Calculated properties

Sc3CoGa2 (Pnma) was studied in r2SCAN, where its hull distance equals 68 meV/atom, its cohesive energy of the solid equals 4.26 eV atom⁻¹, its electronic density of states at the Fermi level N(EF) equals 0.50 per eV per atom, its bare electronic specific heat coefficient γ equals 7.08 mJ/(mol K²) and its density ρ equals 4.95 g cm⁻³.
Within r2SCAN+rVV10, Y3HfBi5 (P63/mcm) is found to have a hull distance of 59 meV/atom, a cohesive energy of the solid of 4.38 eV atom⁻¹, an electronic density of states at the Fermi level N(EF) of 0.38 per eV per atom, a bare electronic specific heat coefficient γ of 8.01 mJ/(mol K²), a density ρ of 9.95 g cm⁻³ and a formation energy E_f calculated with spin–orbit coupling (SOC) of -0.767 eV atom⁻¹.
HfPd4Au3 (I4/mmm) was studied in r2SCAN, where its hull distance equals 35 meV/atom, its cohesive energy of the solid equals 4.61 eV atom⁻¹, its electronic density of states at the Fermi level N(EF) equals 0.46 per eV per atom, its bare electronic specific heat coefficient γ equals 8.64 mJ/(mol K²), its density ρ equals 15.13 g cm⁻³ and its formation energy E_f calculated with spin–orbit coupling (SOC) equals -0.484 eV atom⁻¹.
La2Mg12Ag5 (R-3m) was studied in r2SCAN, where its hull distance equals 28 meV/atom, its cohesive energy of the solid equals 2.41 eV atom⁻¹, its electronic density of states at the Fermi level N(EF) equals 0.53 per eV per atom, its bare electronic specific heat coefficient γ equals 23.9 mJ/(mol K²) and its density ρ equals 4.35 g cm⁻³.